We ran r2SCAN+rVV10 on the (11-1) surface of Cd2Ge2As3P in C2 (ending in P over CdGe, from the bulk band edges) and found that its conduction band minimum below the vacuum level is 4.60 eV.
When the (20-1) surface of Fe2InO4 in P2/c (ending in O over Fe, O, O, In, O, Fe and O, from the bulk band edges) is calculated with DFT (r2SCAN), the conduction band minimum below the vacuum level is 4.39 eV.
When the AgCu2TaSe4(001) surface in P-42m, #111 (terminated by half a layer of Ag over 2 Se, from the bulk band edges) is calculated with hybrid DFT (HSE06), the conduction band minimum below the vacuum level is 2.36 eV.
When the (10-10) surface of K2Mg2Si2O7 in P-31m (ending in KMg over 2 O, from the bulk band edges) is calculated with DFT (r2SCAN), the conduction band minimum below the vacuum level is -1.55 eV.
We ran DFT (r2SCAN) on the Ag3FeF8(010) surface in P1, #1 (terminated by F over F and Fe, from the bulk band edges) and found that its conduction band minimum below the vacuum level is 7.11 eV.
When the RbPO3(001) surface in P2_1/c, #14 (d_slab = 12.0 Å) is calculated with r2SCAN+D3(BJ)-ATM, the conduction band minimum below the vacuum level is 0.60 eV.
When the NaNb3O8(011) surface in Ibam, #72 (terminated by O over O, from the bulk band edges) is calculated with hybrid DFT (HSE06), the conduction band minimum below the vacuum level is 5.30 eV.
We ran hybrid DFT (HSE06) on the ZrF4(010) surface in P2_1/c, #14 (terminated by 2 F over ZrF, from the bulk band edges) and found that its conduction band minimum below the vacuum level is 4.63 eV.
When the AgCrHfS4(110) surface in Imma, #74 (terminated by half a layer of Ag over S, from the bulk band edges) is calculated with hybrid DFT (HSE06), the conduction band minimum below the vacuum level is 4.35 eV.
When the Ag2InBS4(101) surface in I-4, #82 (terminated by S over B, S and In, from the bulk band edges) is calculated with hybrid DFT (HSE06), the conduction band minimum below the vacuum level is 4.30 eV.
When the rock salt PbPo(001) surface (d_slab = 13.1 Å) is calculated with DFT (PBEsol), the conduction band minimum below the vacuum level is 3.82 eV.
We ran r2SCAN+rVV10 on the CaMg2Sb2(0001) surface in P-3m1, #164 (terminated by Mg over Sb, from the bulk band edges) and found that its conduction band minimum below the vacuum level is 2.66 eV.
We ran r2SCAN+rVV10 on the BaCuTaS4(11-2) surface in P2_1/m, #11 (terminated by CuS over BaS, from the bulk band edges) and found that its conduction band minimum below the vacuum level is 3.66 eV.
We ran TASK on an ultrathin sheet of InSiTe3 (biaxial in-plane strain ε = +3%) and found that its conduction band minimum below the vacuum level is 4.26 eV.
When the AgInTiS3(010) surface in Cmcm, #63 (d_slab = 15.1 Å) is calculated with hybrid DFT (HSE06), the conduction band minimum below the vacuum level is 4.05 eV.
We ran DFT (r2SCAN) on the (011) surface of Pb6CdTeO10 in C2221 (ending in O (out of CdO) over 2 Pb (out of Pb2O2), 2 O (out of Pb2O2), PbO, Cd (out of CdO) and O, from the bulk band edges) and found that its conduction band minimum below the vacuum level is 3.10 eV.
When the melilite-type Ba2CoGe2O7(110) surface (terminated by Ba over 2 O, from the bulk band edges) is calculated with hybrid DFT (HSE06), the conduction band minimum below the vacuum level is 0.70 eV.
We ran r2SCAN+rVV10 on the (010) surface of C24H24Cl6Cu2N4O8 in P-1 (ending in 2 N (out of N2Cl) over half a plane of H, C2H (out of C3OH), H, C, C, H (out of HCl), C, C (out of CH), 2 H (out of CH2), CH, C (out of CH), CH (out of CH2) and CH, from the bulk band edges) and found that its conduction band minimum below the vacuum level is 4.06 eV.
We ran hybrid DFT (HSE06) on the ordered InAs0.25P0.75(001) surface in Amm2, #38 (terminated by half a layer of In over AsP, from the bulk band edges) and found that its conduction band minimum below the vacuum level is 3.85 eV.
When the wurtz-stannite Cu2FeSiS4(110) surface (terminated by FeS over CuS, from the bulk band edges) is calculated with DFT (r2SCAN), the conduction band minimum below the vacuum level is 4.25 eV.
When the (10-1) surface of K2Mg(CO3)2·4H2O in P21/c (ending in H over H, O2H2, O and KC, from the bulk band edges) is calculated with r2SCAN+rVV10, the conduction band minimum below the vacuum level is 0.17 eV.
We ran hybrid DFT (HSE06) on the (100) surface of dreyerite (BiVO4) (terminated by O over BiVO2, from the bulk band edges) and found that its conduction band minimum below the vacuum level is 4.40 eV.
When the LiMo3O4(PO4)3(001) surface in P-1, #2 (terminated by O over O, from the bulk band edges) is calculated with hybrid DFT (HSE06), the conduction band minimum below the vacuum level is 6.59 eV.
We ran hybrid DFT (HSE06) on the HfSnO4(110) surface in Cmmm, #65 (terminated by O over Sn, from the bulk band edges) and found that its conduction band minimum below the vacuum level is 5.12 eV.
We ran DFT (r2SCAN) on the VFe4AlSi2(11-20) surface in R-3m, #166 (terminated by VFe4AlSi2 over VFe4AlSi2, from the bulk band edges) and found that its conduction band minimum below the vacuum level is 4.11 eV.
When the CsMoO3(001) surface in P2_1/m, #11 (d_slab = 14.2 Å) is calculated with hybrid DFT (HSE06), the conduction band minimum below the vacuum level is 1.22 eV.
When the Sr3In2P4(100) surface in Pnnm, #58 (terminated by half a layer of Sr over In, from the bulk band edges) is calculated with r2SCAN+rVV10, the conduction band minimum below the vacuum level is 2.47 eV.
When the (112) surface of HfTiO4 in I41/a (ending in O over 2 O, from the bulk band edges) is calculated with DFT (r2SCAN), the conduction band minimum below the vacuum level is 3.49 eV.
We ran r2SCAN+D3(BJ) on the delafossite ScAgO2(11-20) surface in R-3m, #166 (d_slab = 8.0 Å) and found that its conduction band minimum below the vacuum level is 2.33 eV.
We ran r2SCAN+rVV10 on the (110) surface of Cd4TeSeS2 in I-42m (ending in Cd over 2 S, from the bulk band edges) and found that its conduction band minimum below the vacuum level is 4.70 eV.
We ran DFT (PBEsol) on the Pb2HgO2Cl2(010) surface in C2/m, #12 (d_slab = 7.8 Å) and found that its conduction band minimum below the vacuum level is 3.22 eV.
When the LiCN(110) surface in Pnma, #62 (d_slab = 10.1 Å) is calculated with DFT (PBEsol), the conduction band minimum below the vacuum level is 2.11 eV.